DFT results

compound, symmetry, method, result
orthopyroxene MgGeO3, -, HSE06, cell volume 906.3 Å³; number of formula units Z 16
rock-salt CrN, Fm-3m, vdW-DF3-opt2, cell volume (Z = 4) 68.40 Å³
Co2PtGa3, P4/mmm, PBEsol, conventional cell volume (6 atoms) 75.13 Å³; volume per atom 12.52 Å³
Pt8Ag, I4/mmm, r2SCAN, conventional cell volume (18 atoms) 277.8 Å³
Y2ScInN4, Cmmm, LDA, unit-cell volume 204.5 Å³; number of atoms in the cell 16; volume per atom 12.78 Å³
In4NP2Sb, Pmm2, r2SCAN, unit cell volume (Z = 1) 198.4 Å³
Li2SiTe3, Cmc21, HSE06, conventional cell volume 714.5 Å³; number of formula units Z 4; volume per atom 29.77 Å³
Sc3CoSi2Ge, Pnma, PBE, unit cell volume 474.3 Å³; number of atoms in the cell 28
Nb4Zn3, P6/mmm, r²SCAN+rVV10, conventional cell volume 111.5 Å³; number of formula units Z 1; volume per atom 15.92 Å³
Cs2Sr8S9, R-3m, r2SCAN, "unit cell volume (hexagonal axes, Z = 3) 1720 Å³"
Er3Sb2Se, Immm, r2SCAN, unit-cell volume (12 atoms) 322.8 Å³; volume per atom 26.90 Å³
LaBi2FeO6, R3, PBEsol, "conventional cell volume (hexagonal axes, 30 atoms) 440.7 Å³"
Sn5Ge10Pb, P3m1, PBEsol, unit cell volume (Z = 1) 439.0 Å³; volume per atom 27.44 Å³
Ti4As2O11, C2/c, r2SCAN, volume of the conventional unit cell 834.4 Å³; number of atoms in the cell 68
CdThF6, Fm-3m, r2SCAN, conventional cell volume (Z = 4) 708.6 Å³
cuprite (Cu2O), -, r2SCAN, unit cell volume 76.56 Å³; number of formula units Z 2; volume per atom 12.76 Å³
K4Cd4As2BiSb, I4mm, HSE06, unit-cell volume 733.4 Å³; number of formula units Z 2
Hf3TiP4, P3m1, r2SCAN, unit cell volume 138.9 Å³; number of atoms in the cell 8
AgInSb2, P-6m2, r2SCAN, cell volume V 211.8 Å³; number of atoms in the cell 8
In2NP, R3m, PBE, "unit cell volume (hexagonal axes, Z = 3) 252.1 Å³"
La2Y2Ge2O, I4/mmm, r2SCAN, cell volume 343.4 Å³; number of atoms in the cell 14
MnCoB2, Pmn21, SevenNet-l3i5 (machine-learned potential), cell volume 64.39 Å³; number of atoms in the cell 8
ScZr2Ti2N4, C2/m, r2SCAN, cell volume 217.8 Å³; number of formula units Z 2
Ni4CuSn5, P4/m, PBEsol, volume of the conventional unit cell (10 atoms) 162.9 Å³; volume per atom 16.29 Å³